Calculated properties

formula & space group & case & lab value & theory & remark & result \\
\hline
Cu$_2$TmTbO$_2$Se$_2$ & P4mm, no. 99 & - & - & r2SCAN shifted to the HSE06 gap & 4f levels left out & computed onset energy in excess of the band gap E$_g$ 0.05 eV; absorption threshold for vertical transitions at α = 10 μm⁻¹ 3.52 eV; direct absorption coefficient at 589 nm 0.00 per μm; ideal solar conversion efficiency of a 0.5 micron thick PV cell without phonon-assisted absorption 13.6 % \\
CuTaPS5 & P-1 & - & - & r2SCAN+rVV10 & - & effective hole mass along a direction 12 degrees from the crystallographic b axis 1.4 m_e; hole effective mass along a 3.1 m_e \\
AuZnAl & F-43m & (110) surface & - & DFT-r2SCAN & - & surface energy σ 1.11 J/m^2 \\
Zn$_4$ScSr & Pmmm, no. 47 & - & - & DFT-r2SCAN & without LO-TO splitting & highest Γ-point phonon frequency 216 cm^-1 \\
cubic AlSb & - & - & bulk modulus 58.17 GPa & r2SCAN+rVV10 & - & bulk modulus B$_0$ 57 GPa \\
Mg2Be4S3Se3 & P3m1 & - & - & DFT-r2SCAN & - & softest optical mode frequency at q = 0 (negative if unstable) 38.13 cm^-1 \\
SbAs$_2$P & P4mm, no. 99 & - & - & DFT-r2SCAN & - & As 4p orbital occupancy per atom 3.2; centre of gravity of the occupied As 4p states with respect to the Fermi energy -3.75 eV; P 3p orbital occupancy per atom 3.5; centre of gravity of the occupied P 3p states with respect to the Fermi energy -3.98 eV \\
SnGa$_2$Rh$_5$La$_2$ & P4/mbm, no. 127 & - & - & DFT-r2SCAN & - & ω$_p$ 3.18 eV; √⟨v_F²⟩ 4.91 ×10⁵ m/s; bulk resistivity × electron mean free path 25.6 ×10⁻¹⁶ Ω m²; ω$_p$,min 2.30 eV; Drude plasma energy (maximum over directions) 4.43 eV; resistivity × MFP along the best axis 13.7 ×10⁻¹⁶ Ω m² \\
Ta$_3$Se$_2$ & I4/mmm, no. 139 & - & - & r2SCAN+rVV10 & - & E$_{exf}$ per unit area 29.8 meV/Å²; exfoliation energy E$_{exf}$ (dispersion term omitted) 6.6 meV/Å² \\
In$_2$CdO$_4$ & R3m, no. 160 & - & - & DFT-PBEsol & - & bulk modulus B$_0$ 141 GPa \\
ZrSe$_3$ & P2$_1$/m, no. 11 & antimony substituting for selenium, 2e (0.61, 0.25, 0.83) & - & r2SCAN+rVV10 with HSE06 band edges & - & (3+/2+) level relative to the valence band maximum 0.03 eV; (3+/2+) level's depth below the conduction band minimum 1.02 eV; (2+/+) level relative to the valence band maximum 0.14 eV; (2+/+) level's depth below the conduction band minimum 0.90 eV; (+/0) level relative to the valence band maximum 0.29 eV; donor ionization energy (+/0) 0.75 eV \\
CoLiS$_2$ & P$\bar{3}$m1, no. 164 & - & - & DFT-r2SCAN & - & principal EFG component V$_{zz}$ at the Li site -0.025 ×10²¹ V/m²; η of the EFG at Li 0.00; absolute value of eQV_zz/h at the lithium nucleus 0.024 MHz; highest-frequency Li NQR line 0.012 MHz; principal EFG component V$_{zz}$ at the Co site 2.05 ×10²¹ V/m²; η of the EFG at Co 0.00 \\